K3Au2 (Immm, no. 71) by r2SCAN → unit-cell volume 346.3 Å³, number of atoms in the cell 10